Computed values

r2SCAN predicts that NdRhCu (space group Pnma) has a conventional cell volume (Z = 4) of 228.1 Å³.
rVV10 gives tin(II) iodide (space group P3m1, trigonal) a conventional cell volume (Z = 3) of 372.0 Å³.
r2SCAN predicts that holmium arsenide (space group Fm-3m, cubic) (remark: not the ground state) has a conventional cell volume (8 atoms) of 194.2 Å³.
PBEsol gives GaIn2 (space group I4/mmm, tetragonal) a conventional cell volume (6 atoms) of 136.5 Å³ and a volume per atom of 22.75 Å³.